First-principles data

monoclinic ZrO2, migration of the In_Zr–V_Zr pair, 5- charge state
functional: r²SCAN
remark: The guest and the vacancy have formal charges of one sign, so they may repel, and be kept together only by the definition
migration energy (E_m) parallel to [0 0 1]: 2.04 eV
maximum saddle-point energy of jumps in which the solute moves: 1.74 eV
diffusion barrier in the (1 0 0) plane (upper limit): 2.73 eV
upper bound to the energy barrier for migration in three dimensions: 3.54 eV

monoclinic HfO2, migration of the Ar interstitial, neutral charge state
functional: r²SCAN
remark: this method missed its lab check
migration energy within the (1 0 0) plane: 2.50 eV

CoNi3Si8 (Pm-3m, cubic), migration of the Si interstitial, path: the easiest
functional: r2SCAN on a learned potential's paths
activation barrier for hopping: 1.02 eV

zinc-blende BAs, migration of the Zr interstitial, neutral charge state
functional: RPA+ on HSE06's orbitals
remark: this method missed its lab check
activation energy for 3D migration: 2.34 eV

GaSb, migration of the H interstitial, 1- charge state
functional: HSE
migration barrier for 3D diffusion: 0.95 eV

ScNbO4 (C2/m), Sc migration by the vacancy mechanism, charge: 3, path: the easiest
functional: r2SCAN on a learned potential's paths
activation barrier for hopping: 1.83 eV

hexagonal La2O3, migration of the B interstitial, 1- charge state, unpaired electrons: 2
functional: RPA+ on r2SCAN's orbitals
remark: If the spin changes on the way, to 0 unpaired electrons, the barrier in r2SCAN could be as low as 1.32 eV; If the spin changes on the way, to 0 unpaired electrons, the barrier in HSE06 could be as low as 1.39 eV; r2SCAN's gap at that k-point is only 0.31 eV in one structure, and the RPA is unsure at small gaps; this method missed its lab check
migration energy within the (0 0 1) plane: 1.88 eV

fluorite-type CaF2, migration of the B interstitial, 1- charge state, unpaired electrons: 2
functional: r²SCAN
migration barrier for 3D diffusion: 1.06 eV

Zn3BeS4 (I-42m, tetragonal), migration of the S interstitial, path: the easiest
functional: HSE06 on a learned potential's paths
activation barrier for hopping: 0.40 eV

bcc Ta, migration of the F interstitial
functional: r²SCAN
migration barrier for 3D diffusion: 0.49 eV

Eu4OBr6 (P63mc, hexagonal), migration of the Eu interstitial, ion charge: 2, path: the easiest
functional: r2SCAN+rVV10 on a learned potential's paths
activation barrier for hopping: 1.87 eV